According to r2SCAN, SrCu3Au2 in P6/mmm has an energy above the convex hull of 96 meV atom⁻¹, an atomization energy per atom of 3.69 eV atom⁻¹, a N(E$_F$) of 0.37 per eV per atom, a bare electronic specific heat coefficient γ of 5.22 mJ/(mol K²), a theoretical density of 10.34 g/cm^3 and an E$_{form}$ (SOC) of -0.311 eV atom⁻¹.

According to r2SCAN, Sr2Cu2O5 in Pbam has a vibrational entropy S$_{vib}$ at T = 50 K of 11.7 J/(mol K), a vibrational entropy S$_{vib}$ at T = 100 K of 53.1 J/(mol K), a vibrational entropy S$_{vib}$ at T = 200 K of 140.4 J/(mol K), a vibrational entropy S$_{vib}$ at T = 298 K of 210.6 J/(mol K), a vibrational entropy S$_{vib}$ at T = 600 K of 352.8 J/(mol K) and a vibrational entropy S$_{vib}$ at T = 1000 K of 464.4 J/(mol K).

According to r2SCAN, PtCu$_2$Al$_4$ in No. 65 has a lowest zone-center optical phonon frequency (negative if imaginary) of 82.43 1/cm, an average linear CTE at 300 K of 11.63 ×10⁻⁶ K⁻¹, a Grüneisen parameter at 300 K of 1.896, a heat capacity C$_p$ at 300 K of 162.19 J/(mol K) and a S(298.15 K) of 200.27 J/(mol K).

At the r2SCAN level, NbRh$_2$Pt$_6$ in No. 12 shows an energy above the convex hull of 62 meV atom⁻¹, an atomization energy per atom of 6.05 eV atom⁻¹, a N(E$_F$) of 1.06 per eV per atom, a bare electronic specific heat coefficient γ of 22.50 mJ/(mol K²), a theoretical density of 17.93 g/cm^3 and an E$_{form}$ (SOC) of -0.335 eV atom⁻¹.

At the PBEsol+DMFT level, Co$_6$Li$_2$CdSi$_3$ in No. 65 (using the Co$_6$Zn$_2$CdSi$_3$ cell parameters) shows a coefficient of the T-linear term in the electronic heat capacity of 23.40 mJ/(mol K²).

At the PBEsol+DMFT level, MgTi$_2$Ta in No. 65 shows a coefficient of the T-linear term in the electronic heat capacity of 12.364 mJ/(mol K²).

According to PBEsol+DMFT, Ba2ScMoO6 in Fm-3m has a coefficient of the T-linear term in the electronic heat capacity of 15.80 mJ/(mol K²).

At the r2SCAN level, CoNi$_7$ in No. 225 shows a vibrational entropy S$_{vib}$ at T = 50 K of 8.0 J/(mol K), a vibrational entropy S$_{vib}$ at T = 100 K of 48.0 J/(mol K), a vibrational entropy S$_{vib}$ at T = 200 K of 140.8 J/(mol K), a vibrational entropy S$_{vib}$ at T = 298 K of 210.4 J/(mol K), a vibrational entropy S$_{vib}$ at T = 600 K of 343.2 J/(mol K) and a vibrational entropy S$_{vib}$ at T = 1000 K of 444.0 J/(mol K).